At the PBEsol level, FeNiSi (space group Pnma) shows a largest site-resolved magnetic moment of 1.43 μB, a saturation magnetic polarisation J_s of 0.54 T, a magnitude of the spin polarisation P at the Fermi energy of 70 % and a FM stabilisation energy against the most favourable competing order of 34 meV per magnetic atom. At the r2SCAN level, Sr₄MgGa₂ (space group R3̄m) shows an unscreened plasma energy of the conduction electrons of 2.01 eV, a lowest bare plasma energy over all polarisations of 1.95 eV, a lowest plasmon energy of 10.03 eV, a solar absorptivity of the opaque material of 47 %, a visible light transmittance of a 10 nm film of 30 % and a spectral extent of optical hyperbolicity of 0.00 eV. At the r2SCAN shifted to the HSE06 gap level, CaGa₂P₂ (space group R3̄m) shows an ordinary index n_o at 589 nm (E ⊥ c) of 3.63 and a refractive index n in the crystallographic c direction at λ = 589 nm of 4.03. At the PBEsol level, MgCd₄Te₂S₃ (space group Cm) (remark: doubtful) shows a static relative permittivity of 10.3.